Conduction electrons in In<sub>2</sub>MgTe<sub>4</sub> (#82) was studied in r2SCAN+SOC, where its 300 K Seebeck coefficient when doped to 1e+18 carriers per cubic centimeter equals -314 μV K⁻¹, its 300 K Seebeck coefficient when doped to 1e+19 carriers per cubic centimeter equals -172 μV K⁻¹, its 300 K Seebeck coefficient when doped to 1e+20 carriers per cubic centimeter equals -111 μV K⁻¹ and its 300 K Seebeck coefficient when doped to 1e+21 carriers per cubic centimeter equals -49 μV K⁻¹. Within r2SCAN+SOC, p-type transport in H<sub>4</sub>LaNO<sub>8</sub>S<sub>2</sub> (#11) (remark: The holes are so heavy that they may hop rather than move in bands, which the calculation assumes) is found to have a 300 K Seebeck coefficient when doped to 1e+18 carriers per cubic centimeter of 767 μV K⁻¹, a 300 K Seebeck coefficient when doped to 1e+19 carriers per cubic centimeter of 568 μV K⁻¹, a 300 K Seebeck coefficient when doped to 1e+20 carriers per cubic centimeter of 372 μV K⁻¹ and a 300 K Seebeck coefficient when doped to 1e+21 carriers per cubic centimeter of 188 μV K⁻¹. Within r2SCAN+SOC, p-type transport in B<sub>4</sub>Ir<sub>4</sub>Y (#86) (remark: The undoped crystal's own electrons and holes change the coefficient by 10 μV/K or more up to 10²¹ per cm³ at 300 K, up to 10²¹ at 600 K and up to 10²¹ at 900 K, and the second set's often at heavier doping and lower temperature too. Those values hang on the overlap, and on giving electrons and holes the same relaxation time. r2SCAN can close a real gap. HSE06 gives these bands no gap) is found to have a 300 K Seebeck coefficient when doped to 1e+18 carriers per cubic centimeter of 9 μV K⁻¹, a 300 K Seebeck coefficient when doped to 1e+19 carriers per cubic centimeter of 9 μV K⁻¹, a 300 K Seebeck coefficient when doped to 1e+20 carriers per cubic centimeter of 8 μV K⁻¹ and a 300 K Seebeck coefficient when doped to 1e+21 carriers per cubic centimeter of 0 μV K⁻¹. Within HSE06+SOC, electrons in BiP3O9 (P21/c) is found to have a 300 K Seebeck coefficient when doped to 1e+18 carriers per cubic centimeter of -675 μV K⁻¹, a 300 K Seebeck coefficient when doped to 1e+19 carriers per cubic centimeter of -477 μV K⁻¹, a 300 K Seebeck coefficient when doped to 1e+20 carriers per cubic centimeter of -281 μV K⁻¹ and a 300 K Seebeck coefficient when doped to 1e+21 carriers per cubic centimeter of -100 μV K⁻¹. Within r2SCAN+SOC, electrons in In3AsSe3 (Cm) (remark: The undoped crystal's own electrons and holes change the coefficient by 10 μV/K or more up to 10¹⁸ per cm³ at 600 K and up to 10¹⁸ at 900 K, and the second set's often at heavier doping and lower temperature too. Those values hang on the gap, and on giving electrons and holes the same relaxation time. r2SCAN usually makes a gap too narrow. HSE06 gives these bands a gap of 0.91 eV) is found to have a 300 K Seebeck coefficient when doped to 1e+18 carriers per cubic centimeter of -212 μV K⁻¹, a 300 K Seebeck coefficient when doped to 1e+19 carriers per cubic centimeter of -72 μV K⁻¹ and a 300 K Seebeck coefficient when doped to 1e+20 carriers per cubic centimeter of -22 μV K⁻¹. Holes in BaMgF4 (Cmcm) was studied in r2SCAN+SOC (remark: The holes are so heavy that they may hop rather than move in bands, which the calculation assumes), where its 300 K Seebeck coefficient when doped to 1e+18 carriers per cubic centimeter equals 811 μV K⁻¹, its 300 K Seebeck coefficient when doped to 1e+19 carriers per cubic centimeter equals 613 μV K⁻¹, its 300 K Seebeck coefficient when doped to 1e+20 carriers per cubic centimeter equals 416 μV K⁻¹ and its 300 K Seebeck coefficient when doped to 1e+21 carriers per cubic centimeter equals 228 μV K⁻¹. Conduction electrons in Ge<sub>2</sub>N<sub>2</sub>O (#36) was studied in HSE06+SOC, where its 300 K Seebeck coefficient when doped to 1e+18 carriers per cubic centimeter equals -350 μV K⁻¹, its 300 K Seebeck coefficient when doped to 1e+19 carriers per cubic centimeter equals -166 μV K⁻¹ and its 300 K Seebeck coefficient when doped to 1e+20 carriers per cubic centimeter equals -47 μV K⁻¹. Within HSE06+SOC, electrons in Hg2CdS3 (Cmc21) is found to have a 300 K Seebeck coefficient when doped to 1e+18 carriers per cubic centimeter of -208 μV K⁻¹ and a 300 K Seebeck coefficient when doped to 1e+19 carriers per cubic centimeter of -69 μV K⁻¹. Within HSE06+SOC, p-type transport in O<sub>7</sub>Ta<sub>2</sub>Zn<sub>2</sub> (#12) is found to have a 300 K Seebeck coefficient when doped to 1e+18 carriers per cubic centimeter of 714 μV K⁻¹, a 300 K Seebeck coefficient when doped to 1e+19 carriers per cubic centimeter of 515 μV K⁻¹, a 300 K Seebeck coefficient when doped to 1e+20 carriers per cubic centimeter of 318 μV K⁻¹ and a 300 K Seebeck coefficient when doped to 1e+21 carriers per cubic centimeter of 134 μV K⁻¹. Conduction electrons in BaLaMgO<sub>6</sub>Ta (#216) was studied in r2SCAN+SOC (remark: The electrons are so heavy that they may hop rather than move in bands, which the calculation assumes), where its 300 K Seebeck coefficient when doped to 1e+18 carriers per cubic centimeter equals -827 μV K⁻¹, its 300 K Seebeck coefficient when doped to 1e+19 carriers per cubic centimeter equals -628 μV K⁻¹, its 300 K Seebeck coefficient when doped to 1e+20 carriers per cubic centimeter equals -430 μV K⁻¹ and its 300 K Seebeck coefficient when doped to 1e+21 carriers per cubic centimeter equals -235 μV K⁻¹. Within HSE06+SOC, conduction electrons in BaCdS<sub>2</sub> (#62) is found to have a 300 K Seebeck coefficient when doped to 1e+18 carriers per cubic centimeter of -346 μV K⁻¹, a 300 K Seebeck coefficient when doped to 1e+19 carriers per cubic centimeter of -163 μV K⁻¹ and a 300 K Seebeck coefficient when doped to 1e+20 carriers per cubic centimeter of -49 μV K⁻¹. Within HSE06+SOC, p-type transport in La<sub>3</sub>O<sub>14</sub>YZr<sub>4</sub> (#166) is found to have a 300 K Seebeck coefficient when doped to 1e+18 carriers per cubic centimeter of 723 μV K⁻¹, a 300 K Seebeck coefficient when doped to 1e+19 carriers per cubic centimeter of 525 μV K⁻¹, a 300 K Seebeck coefficient when doped to 1e+20 carriers per cubic centimeter of 330 μV K⁻¹ and a 300 K Seebeck coefficient when doped to 1e+21 carriers per cubic centimeter of 146 μV K⁻¹. Conduction electrons in Ag<sub>2</sub>BaHg<sub>2</sub>O<sub>4</sub> (#125) was studied in HSE06+SOC, where its 300 K Seebeck coefficient when doped to 1e+18 carriers per cubic centimeter equals -346 μV K⁻¹, its 300 K Seebeck coefficient when doped to 1e+19 carriers per cubic centimeter equals -162 μV K⁻¹ and its 300 K Seebeck coefficient when doped to 1e+20 carriers per cubic centimeter equals -49 μV K⁻¹. Within HSE06+SOC, conduction electrons in Ba<sub>2</sub>CuO<sub>4</sub>Sc (#123) is found to have a 300 K Seebeck coefficient when doped to 1e+18 carriers per cubic centimeter of -606 μV K⁻¹, a 300 K Seebeck coefficient when doped to 1e+19 carriers per cubic centimeter of -408 μV K⁻¹, a 300 K Seebeck coefficient when doped to 1e+20 carriers per cubic centimeter of -217 μV K⁻¹ and a 300 K Seebeck coefficient when doped to 1e+21 carriers per cubic centimeter of -73 μV K⁻¹. Within r2SCAN+SOC, p-type transport in O<sub>6</sub>PdV<sub>2</sub> (#15) (remark: The undoped crystal's own electrons and holes change the coefficient by 10 μV/K or more up to 10¹⁸ per cm³ at 600 K and up to 10¹⁹ at 900 K, and the second set's often at heavier doping and lower temperature too. Those values hang on the gap, and on giving electrons and holes the same relaxation time. r2SCAN usually makes a gap too narrow. HSE06 gives these bands a gap of 1.99 eV) is found to have a 300 K Seebeck coefficient when doped to 1e+18 carriers per cubic centimeter of 602 μV K⁻¹, a 300 K Seebeck coefficient when doped to 1e+19 carriers per cubic centimeter of 404 μV K⁻¹, a 300 K Seebeck coefficient when doped to 1e+20 carriers per cubic centimeter of 214 μV K⁻¹ and a 300 K Seebeck coefficient when doped to 1e+21 carriers per cubic centimeter of 73 μV K⁻¹. Within HSE06+SOC, p-type transport in Ag<sub>2</sub>F<sub>6</sub>Si (#12) (remark: The holes are so heavy that they may hop rather than move in bands, which the calculation assumes) is found to have a 300 K Seebeck coefficient when doped to 1e+18 carriers per cubic centimeter of 825 μV K⁻¹, a 300 K Seebeck coefficient when doped to 1e+19 carriers per cubic centimeter of 627 μV K⁻¹, a 300 K Seebeck coefficient when doped to 1e+20 carriers per cubic centimeter of 429 μV K⁻¹ and a 300 K Seebeck coefficient when doped to 1e+21 carriers per cubic centimeter of 239 μV K⁻¹. P-type transport in Ge<sub>2</sub>S<sub>4</sub>Si (#14) was studied in r2SCAN+SOC, where its 300 K Seebeck coefficient when doped to 1e+18 carriers per cubic centimeter equals 639 μV K⁻¹, its 300 K Seebeck coefficient when doped to 1e+19 carriers per cubic centimeter equals 441 μV K⁻¹, its 300 K Seebeck coefficient when doped to 1e+20 carriers per cubic centimeter equals 243 μV K⁻¹ and its 300 K Seebeck coefficient when doped to 1e+21 carriers per cubic centimeter equals 70 μV K⁻¹. Conduction electrons in O<sub>6</sub>Pb<sub>4</sub>Ti (#9) was studied in HSE06+SOC, where its 300 K Seebeck coefficient when doped to 1e+18 carriers per cubic centimeter equals -561 μV K⁻¹, its 300 K Seebeck coefficient when doped to 1e+19 carriers per cubic centimeter equals -364 μV K⁻¹ and its 300 K Seebeck coefficient when doped to 1e+20 carriers per cubic centimeter equals -176 μV K⁻¹. Within r2SCAN+SOC, p-type transport in CaO<sub>5</sub>Ti<sub>2</sub> (#59) is found to have a 300 K Seebeck coefficient when doped to 1e+18 carriers per cubic centimeter of 717 μV K⁻¹, a 300 K Seebeck coefficient when doped to 1e+19 carriers per cubic centimeter of 520 μV K⁻¹, a 300 K Seebeck coefficient when doped to 1e+20 carriers per cubic centimeter of 326 μV K⁻¹ and a 300 K Seebeck coefficient when doped to 1e+21 carriers per cubic centimeter of 162 μV K⁻¹. Conduction electrons in Si<sub>3</sub>Sr<sub>5</sub> (#140) was studied in HSE06+SOC, where its 300 K Seebeck coefficient when doped to 1e+18 carriers per cubic centimeter equals 41 μV K⁻¹, its 300 K Seebeck coefficient when doped to 1e+19 carriers per cubic centimeter equals 38 μV K⁻¹, its 300 K Seebeck coefficient when doped to 1e+20 carriers per cubic centimeter equals 5 μV K⁻¹ and its 300 K Seebeck coefficient when doped to 1e+21 carriers per cubic centimeter equals -27 μV K⁻¹. Within r2SCAN+SOC, p-type transport in B<sub>6</sub>CaO<sub>18</sub>Sr<sub>6</sub>Zr (#148) (remark: The holes are so heavy that they may hop rather than move in bands, which the calculation assumes) is found to have a 300 K Seebeck coefficient when doped to 1e+18 carriers per cubic centimeter of 766 μV K⁻¹, a 300 K Seebeck coefficient when doped to 1e+19 carriers per cubic centimeter of 567 μV K⁻¹, a 300 K Seebeck coefficient when doped to 1e+20 carriers per cubic centimeter of 368 μV K⁻¹ and a 300 K Seebeck coefficient when doped to 1e+21 carriers per cubic centimeter of 164 μV K⁻¹. Within HSE06+SOC, p-type transport in AgH<sub>4</sub>MoNS<sub>4</sub> (#82) is found to have a 300 K Seebeck coefficient when doped to 1e+18 carriers per cubic centimeter of 715 μV K⁻¹, a 300 K Seebeck coefficient when doped to 1e+19 carriers per cubic centimeter of 517 μV K⁻¹, a 300 K Seebeck coefficient when doped to 1e+20 carriers per cubic centimeter of 319 μV K⁻¹ and a 300 K Seebeck coefficient when doped to 1e+21 carriers per cubic centimeter of 121 μV K⁻¹. Within HSE06+SOC, conduction electrons in F<sub>4</sub>H<sub>3</sub>K (#167) is found to have a 300 K Seebeck coefficient when doped to 1e+18 carriers per cubic centimeter of -425 μV K⁻¹, a 300 K Seebeck coefficient when doped to 1e+19 carriers per cubic centimeter of -233 μV K⁻¹ and a 300 K Seebeck coefficient when doped to 1e+20 carriers per cubic centimeter of -79 μV K⁻¹. Conduction electrons in CaO<sub>4</sub>W (#88) was studied in r2SCAN+SOC, where its 300 K Seebeck coefficient when doped to 1e+18 carriers per cubic centimeter equals -674 μV K⁻¹, its 300 K Seebeck coefficient when doped to 1e+19 carriers per cubic centimeter equals -476 μV K⁻¹, its 300 K Seebeck coefficient when doped to 1e+20 carriers per cubic centimeter equals -282 μV K⁻¹ and its 300 K Seebeck coefficient when doped to 1e+21 carriers per cubic centimeter equals -122 μV K⁻¹.